Compound & Space group & Functional & Remark & Result \\
\hline
gallium nitride & - & GGA-PBE & - & volume of the unit cell (Z = 2) 47.54 Å³ \\
C15 TaCr$_2$ & - & SevenNet-l3i5 (machine-learned potential) & - & unit cell volume (Z = 8) 334.3 Å³; volume per atom 13.93 Å³ \\
RhPd$_5$ & Cmmm & PET-OMAD-S (machine-learned potential) & - & conventional cell volume (Z = 2) 172.4 Å³ \\
LiCu$_3$ & R$\bar{3}$m & WC & - & volume of the unit cell (hexagonal axes, 12 atoms) 136.1 Å³ \\
Cd$_{11}$Zn$_4$PtTe$_{16}$ & I$\bar{4}$2m & r2SCAN+rVV10 & - & conventional cell volume 2059 Å³; number of atoms in the cell 64; volume per atom 32.17 Å³ \\
LaRh$_2$SnSb & P4/nmm & r2SCAN meta-GGA & - & cell volume 216.8 Å³; number of atoms in the cell 10 \\
Ta$_3$Ni$_2$Si & Fd$\bar{3}$m & GGA-PBE & - & volume of the conventional unit cell 1397 Å³; number of formula units Z 16; volume per atom 14.55 Å³ \\
Ru4Ge3Pb & R3 & GGA-PBE & - & volume of the conventional unit cell (hexagonal axes, 24 atoms) 380.1 Å³; volume per atom 15.84 Å³ \\
half-Heusler LuPtBi & - & RPBE+U & - & volume of the conventional unit cell 304.0 Å³; number of atoms in the cell 12 \\
Cs$_2$AuSn$_2$ & I$\bar{4}$ & GGA-PBE & - & unit cell volume 929.0 Å³; number of atoms in the cell 20 \\
Ca3AsBr3 & Pm-3m & r2SCAN meta-GGA & - & cell volume (Z = 1) 207.8 Å³ \\
yttrium platinum bismuthide & F$\bar{4}$3m & GGA-PBEsol & - & unit cell volume 293.9 Å³; number of formula units Z 4 \\
Cu$_3$Co & Imm2 & WC & - & unit cell volume (8 atoms) 88.93 Å³ \\
MgLaRh$_4$ & F$\bar{4}$3m & PET-OMAD-S (machine-learned potential) & - & volume of the conventional unit cell 412.7 Å³; number of formula units Z 4; volume per atom 17.20 Å³ \\
Ni$_3$Zn$_2$Sn$_2$ & C2/m & GGA-PBEsol & - & volume of the conventional unit cell 222.0 Å³; number of atoms in the cell 14 \\
Na$_2$CuSbS$_4$ & Fmm2 & r2SCAN meta-GGA & - & unit cell volume 776.7 Å³; number of atoms in the cell 32; volume per atom 24.27 Å³ \\
KH2I & Pmmn & rVV10 & - & unit cell volume 213.3 Å³; number of formula units Z 2 \\
Ru2HfGe2 & I4/mmm & GGA-PBEsol & - & unit cell volume 162.3 Å³; number of atoms in the cell 10 \\
W$_3$Mo$_3$Ni$_2$ & P4mm & HSE06 hybrid DFT & - & unit cell volume 114.2 Å³; number of formula units Z 1; volume per atom 14.27 Å³ \\
h-BN-type magnesium oxide & - & GGA-PBEsol & - & cell volume 44.34 Å³; number of formula units Z 2 \\
Ge$_7$Si & P3m1 & GFN1-xTB (tight binding) & - & unit cell volume (16 atoms) 384.4 Å³ \\
Sb$_3$AsSe$_8$ & Cm & rev-vdW-DF2 & - & unit cell volume 633.9 Å³; number of formula units Z 2 \\
Sr2CaGa2As4 & C2/m & PET-MAD-S 1.6 (machine-learned potential) & - & volume of the unit cell (Z = 2) 455.0 Å³ \\
NbVAu10 & C2/m & MACE-MPA-0 (machine-learned potential) & not the ground state & volume of the conventional unit cell (Z = 2) 428.6 Å³ \\